Calculated properties

monoclinic lanthanum zinc titanate (P2₁/c) / derived from first-order quasi-harmonic phonons in HSE06 (with r²SCAN's k-mesh correction) / absolute difference between the HSE06 mean linear thermal expansion coefficient at 300 K and 17 × 10⁻⁶/K: 7.45 ×10⁻⁶ K⁻¹